{"formula": "AlNiCoNb", "sg": "F-43m", "xc": "DFT (r2SCAN)", "remark": "doubtful; other calculations of this phase find no net moment", "total magnetic moment per formula unit [μB]": 1.48}